- Ca₃CSe [P3m1, no. 156]: r²SCAN magnetic moment 0.00 μB/formula unit